Calculated properties

Task: estimate the DFT-r2SCAN result for Al3ZnPd2Zr3 (P-62m, #189).
Answer: real part ε1 of the complex permittivity for 633 nm light -2.5 and imaginary dielectric function ε2(633 nm) 22

Task: estimate the Eliashberg theory (on r2SCAN's linear response, with PBEsol's spin-orbit correction) result for Hf3BN2 (Immm, #71).
Answer: λ⟨ω²⟩ (r2SCAN, with any SOC correction) 925 meV² and logarithmic average phonon frequency ω_log in r2SCAN, including any spin-orbit correction 31.4 meV